r2SCAN+DMFT at 600 K with a fixed double counting gives trigonal Ti2C in No. 166 (double counting: fixed, bands: r2scan, kelvin: 600) a spectral weight on magnetic ions normalised to the total at the poorer edge of the DMFT energy gap, assigned 0 if there is no gap or a broad band sets it of 0.00 %. r2SCAN+rVV10 with HSE06 band edges predicts that Cr_As in orpiment (As2S3) in No. 14 (site 4e at 0.38 0.18 0.01) has a donor level (+/0) above Ev of 0.41 eV, a donor level (+/0) below Ec of 2.31 eV, an acceptor level (0/−) above Ev of 1.97 eV and an acceptor level (0/−) below Ec of 0.75 eV.